Simulation summary

TiMo2SnS8 (P2/m)
functional: HSE06+D3(BJ)
conventional cell volume: 227.0 Å³
number of atoms in the cell: 12

tetragonal ThAl4C4 (I4/m, no. 87)
functional: LDA
conventional cell volume (Z = 2): 218.0 Å³

monoclinic Ba2P2Se6 (P2_1/c, no. 14)
functional: r²SCAN+rVV10
conventional cell volume (20 atoms): 572.8 Å³
volume per atom: 28.64 Å³

hexagonal Cu7Ag (P-6m2, no. 187)
functional: EAM (force field)
conventional cell volume: 102.0 Å³
number of formula units Z: 1

rhombohedral Sc2Se3 (R-3m, no. 166)
functional: optPBE-vdW
conventional cell volume (hexagonal axes, Z = 3): 375.9 Å³

orthorhombic BaPt2Cu2Au (Cccm, no. 66)
functional: HSE06
conventional cell volume (24 atoms): 458.4 Å³

tetragonal Ru2Ir3Zn (P4/mmm, no. 123)
functional: r²SCAN+SOC
conventional cell volume: 83.30 Å³
number of atoms in the cell: 6
volume per atom: 13.88 Å³

rock-salt ZnO (Fm-3m)
functional: optB88-vdW
conventional cell volume (8 atoms): 79.57 Å³

tetragonal Na2BrCl (P4/mmm, no. 123)
functional: rev-vdW-DF2
conventional cell volume: 96.60 Å³
number of formula units Z: 1
volume per atom: 24.15 Å³

triclinic Bi4Ta2O11 (P-1, no. 2)
functional: r2SCAN
conventional cell volume: 495.1 Å³
number of atoms in the cell: 34

rhombohedral Sr2NCl (R-3m, no. 166)
functional: PBE
conventional cell volume (hexagonal axes): 282.8 Å³
number of formula units Z: 3

orthorhombic SmBe2ScS5 (Amm2, no. 38)
functional: r²SCAN+rVV10
conventional cell volume (Z = 12): 1977 Å³

Ba2SnPbO6 (Fm-3m)
functional: MS-PBEl
conventional cell volume (Z = 4): 615.4 Å³
volume per atom: 15.39 Å³

W3Mo2C5 (P-6m2)
functional: r²SCAN-L
conventional cell volume (10 atoms): 105.1 Å³

BaAg2GaGe (I4mm)
functional: r2SCAN
conventional cell volume: 231.7 Å³
number of atoms in the cell: 10

MgAl (R-3m)
functional: PET-OMat-S (machine-learned potential)
conventional cell volume (hexagonal axes): 116.6 Å³
number of atoms in the cell: 6

tetragonal PdIr2O6 (P4_2/mnm, no. 136)
functional: r2SCAN
conventional cell volume (Z = 2): 193.1 Å³
volume per atom: 10.73 Å³

hexagonal LaPa7O19 (P-6c2, no. 188)
functional: r2SCAN
conventional cell volume: 855.4 Å³
number of atoms in the cell: 54

monoclinic Sr2PtZn2 (C2/m, no. 12)
functional: r2SCAN
conventional cell volume: 529.6 Å³
number of formula units Z: 4

monoclinic SrAgO2 (C2/m, no. 12)
functional: r²SCANh
conventional cell volume: 245.3 Å³
number of formula units Z: 4

rhombohedral KPtF6 (R-3, no. 148)
functional: r2SCAN
conventional cell volume (hexagonal axes, 24 atoms): 344.6 Å³
volume per atom: 14.36 Å³

hexagonal TaWSi4 (P6_422, no. 181)
functional: r2SCAN
conventional cell volume: 249.1 Å³
number of atoms in the cell: 18
volume per atom: 13.84 Å³

Y6MoO12 (R-3)
functional: r2SCAN
conventional cell volume (hexagonal axes, Z = 3): 768.0 Å³

gamma'-MoC (P6_3/mmc, no. 194)
functional: r2SCAN
conventional cell volume (Z = 4): 83.68 Å³

Hf3ZrC2N2 (R3m)
functional: r2SCAN
conventional cell volume (hexagonal axes): 292.5 Å³
number of atoms in the cell: 24

FeSi-type OsSi (P213)
functional: PET-MAD-S 1.6 (machine-learned potential)
conventional cell volume (Z = 4): 107.5 Å³

rocksalt GaN
functional: PBEsol
conventional cell volume: 75.13 Å³
number of atoms in the cell: 8

cubic Mg3Cd5Si4 (P-43m, no. 215)
functional: PET-OMAD-S (machine-learned potential)
conventional cell volume: 252.9 Å³
number of formula units Z: 1
volume per atom: 21.07 Å³

tetragonal BeMnF4 (I-42m, no. 121)
functional: r²SCAN+U
conventional cell volume: 124.9 Å³
number of atoms in the cell: 12
volume per atom: 10.41 Å³

tetragonal TlReO4 (I4_1/a, no. 88)
functional: r2SCAN
conventional cell volume (Z = 4): 438.0 Å³

Cs3Nb2AsSe11 (Cc)
functional: LDA
conventional cell volume: 1958 Å³
number of atoms in the cell: 68
volume per atom: 28.80 Å³

cubic CaSrTi2O6 (Fm-3m, no. 225)
functional: SevenNet-0 (machine-learned potential)
conventional cell volume: 480.6 Å³
number of formula units Z: 4